Calculated properties

We ran r²SCAN+rVV10 with HSE06 band edges on β-Zr₂N₂S(0001) with a hcp Lu(0001) overlayer (remark: this method failed a lab check: a barrier's change between two metals on one substrate) and found that its n-type Schottky barrier is -0.239 eV and its p-type Schottky barrier is 1.67 eV.